{"compound": "Sc20KAs16Te8", "space_group": "No. 164", "method": "r²SCAN", "density [g/cm³]": 4.59, "energy above competing phases [meV/atom]": 43, "cohesive energy [eV/atom]": 4.71, "states at Fermi level [per eV per atom]": 0.16}
{"compound": "Pd3Au12In", "space_group": "P4/mmm", "method": "r²SCAN", "absorption of a small sphere in water (400 to 700 nm) [μm²/μm³]": 25, "absorption of a small sphere in water (700 to 1350 nm) [μm²/μm³]": 3.5}
{"compound": "Ag-Ga-Al compound AgGaAl6", "space_group": "No. 123", "method": "r²SCAN", "states at the Fermi level per eV per atom of its element (Ag 4d)": 0.083, "states at the Fermi level per eV per atom of its element (Ga 4s)": 0.10, "states at the Fermi level per eV per atom of its element (Ga 4p)": 0.34, "states at the Fermi level per eV per atom of its element (Al 3p)": 0.27}
{"compound": "Y2AlGe2 (yttrium aluminum germanide)", "space_group": "No. 127", "method": "r²SCAN", "plasma frequency [eV]": 3.18, "rms Fermi velocity [×10⁵ m/s]": 4.49, "resistivity times mean free path [×10⁻¹⁶ Ω m²]": 23.6, "lowest plasma frequency [eV]": 2.96, "highest plasma frequency [eV]": 3.59, "resistivity times mean free path along best axis [×10⁻¹⁶ Ω m²]": 19.5}
{"compound": "GeSi2", "space_group": "No. 141", "system": "(001) biaxial strain, ε = +1.6%", "method": "GFN1-xTB (tight binding)", "energy relative to the unstrained cell [meV/atom]": 4.141, "mean in-plane stress, positive in tension [GPa]": 1.789}
{"compound": "MgAg2GeO4", "space_group": "No. 82", "method": "r²SCAN", "remark": "signs depend on the cell's orientation", "piezoelectric stress coefficient (e14) [C/m²]": 0.46, "piezoelectric stress coefficient (e15) [C/m²]": -0.04, "piezoelectric stress coefficient (e31) [C/m²]": -0.27, "piezoelectric stress coefficient (e36) [C/m²]": 0.21}
{"compound": "Ce-Pd-Ga compound CePdGa3", "space_group": "No. 63", "system": "(101) slab, terminated by Ga over CePdGa", "method": "r²SCAN", "moment within spheres of topmost atoms (Ce) [μB]": 1.08}
{"compound": "largely disordered LuRe on amorphous HfO2 with 4.5 O/nm² between them", "method": "r²SCAN", "remark": "a learned potential made the glass", "work function of the parted electrode [eV]": 3.352}
{"compound": "Ga2CaSe2S2", "space_group": "No. 66", "method": "r²SCAN", "theoretical least direct gap [eV]": 2.77}
{"compound": "ordered Sn0.5Ge0.5SSe", "space_group": "No. 1", "method": "r2SCAN+D3(BJ)", "theoretical band gap [eV]": 0.69}
{"compound": "Nb-Pt compound NbPt3", "space_group": "No. 139", "method": "BLYP", "density of states within about 0.4 eV of the Fermi level [states/eV per atom]": 0.574}
{"compound": "Pd-Au-In compound PdAuIn2", "space_group": "No. 164", "system": "(0001) biaxial strain, ε = -1.5%", "method": "HSE06", "density of states within about 0.2 eV of the Fermi level [states/eV per atom]": 0.407, "mean Fermi velocity [10⁵ m/s]": 9.459, "energy relative to the unstrained cell [meV/atom]": 4.063, "mean in-plane stress, positive in tension [GPa]": -1.368}
{"compound": "Co2VTe3 (cobalt vanadium telluride)", "space_group": "No. 11", "method": "r2SCAN+rVV10", "volume [Å³ per atom]": 22.6}
{"compound": "ordered Rb0.5Na0.5InBr4", "space_group": "No. 119", "method": "r2SCAN+rVV10", "distance to the next valence band [eV]": 0.00}
{"compound": "Ba3Zr2O7 (barium zirconium oxide)", "space_group": "No. 139", "system": "holes", "method": "r2SCAN + spin-orbit coupling", "Seebeck coefficient at 300 K (doping 1e+18 per cm³) [μV/K]": 768, "Seebeck coefficient at 300 K (doping 1e+19 per cm³) [μV/K]": 570, "Seebeck coefficient at 300 K (doping 1e+20 per cm³) [μV/K]": 374, "Seebeck coefficient at 300 K (doping 1e+21 per cm³) [μV/K]": 192}
{"compound": "Rb2Zn(H2P2O7)2·2H2O", "space_group": "No. 2", "method": "r²SCAN", "bulk modulus [GPa]": 24}
{"compound": "Ba2SrBi2", "space_group": "P-3m1", "method": "r2SCAN+rVV10", "field gradient Vzz (Ba) [×10²¹ V/m²]": -1.78, "field gradient's asymmetry (Ba)": 0.00, "quadrupole coupling size (Ba) [MHz]": 10.2, "highest NQR line (Ba) [MHz]": 5.08, "field gradient Vzz (Sr) [×10²¹ V/m²]": 3.40, "field gradient's asymmetry (Sr)": 0.00}
{"compound": "Ti-Zn-Ga compound Ti4Zn5Ga2", "space_group": "No. 10", "method": "r²SCAN", "resistivity times mean free path along worst axis [×10⁻¹⁶ Ω m²]": 26.8, "spin polarisation of current [%]": 5}
{"compound": "K3NbS4", "space_group": "Pnma", "method": "HSE06", "electronic permittivity": 3.63, "refractive index": 1.90, "birefringence": 0.039, "reflectance below the gap": 0.097, "electronic polarisability [Å³ per formula unit]": 25.5}
{"compound": "Mn-Ni-Al compound MnNiAl2", "space_group": "No. 123", "method": "r²SCAN", "width of hyperbolic range [eV]": 0.00, "mean interband ε2 from 800 to 2500 nm": 25}
{"compound": "Sc3GaS6", "space_group": "Cmc21", "method": "HSE06", "theoretical band gap [eV]": 2.55}
{"compound": "vanadium dioxide", "space_group": "No. 15", "method": "r2SCAN+U", "rms displacement along one axis at 298 K (V) [Å]": 0.065, "rms displacement along one axis at 298 K (O) [Å]": 0.083}
{"compound": "CsCdAuTe2 (cesium cadmium gold telluride)", "space_group": "No. 67", "method": "r2SCAN+rVV10", "mean electron effective mass [electron masses]": 0.51}
{"compound": "Y-Zn-In compound Y2ZnIn", "space_group": "No. 225", "method": "LDA", "lowest optical phonon at the zone centre (negative if imaginary) [cm⁻¹]": 107.6}
{"compound": "Zn2Sn3O8", "space_group": "C2/m", "method": "r²SCAN", "distance to the next valence band [eV]": 0.08}
{"compound": "C7H8N4Te", "space_group": "P21", "method": "rVV10", "remark": "doubtful: the cell isn't fully relaxed", "theoretical smallest direct gap [eV]": 1.409}
{"compound": "K2Mo2O5(C2O4)2·2H2O", "space_group": "No. 14", "method": "r2SCAN+U+rVV10", "elastic constant (C46) [GPa]": -2.9}
{"compound": "Al2PdIrNi2Ti2", "space_group": "No. 115", "method": "r²SCAN", "states at the Fermi level [per eV per atom]": 0.68}
{"compound": "RbWCl6 (rubidium tungsten chloride)", "space_group": "No. 166", "system": "(11-20) slab, t_film = 14.2 Å", "method": "HSE06", "work function [eV]": 5.42}
{"compound": "ZnBaTe2O7", "space_group": "No. 40", "system": "V_Te, 4b position, fractional coordinates 0.25, 0.43, 0.25, optimal growth conditions for forming the defect", "method": "r2SCAN with HSE06 band edges", "remark": "further charges may be stable", "formation energy with Fermi level at valence band top (charge +2) [eV]": 2.60, "formation energy with Fermi level at valence band top (charge +1) [eV]": 2.84, "formation energy with Fermi level at valence band top (charge 0) [eV]": 4.47}
{"compound": "CrGaAl", "space_group": "P42/mmc", "method": "r²SCAN", "mean Bader charge (Cr) [e]": -0.07, "mean Bader charge (Ga) [e]": -0.65, "mean Bader charge (Al) [e]": 0.73}
{"compound": "Sr-Au-Ga compound Sr5Au2Ga", "space_group": "No. 140", "method": "r²SCAN", "magnetisation [T]": 0.011, "spin polarisation at Fermi level [%]": 15}